First-principles data

CaPtGeSi2 in Fmm2
functional: MACE-MPA-0 (machine-learned potential)
conventional cell volume: 373.1 Å³
number of formula units Z: 4

Al3As3Si3Se2S in P31m
functional: r2SCAN+D3(BJ)
conventional cell volume: 281.3 Å³
number of formula units Z: 1
volume per atom: 23.44 Å³

MgScPtAu in F-43m
functional: PBEsol
conventional cell volume (16 atoms): 274.7 Å³

MgMnTe2 in P-4m2
functional: r2SCAN+rVV10
conventional cell volume (Z = 1): 128.6 Å³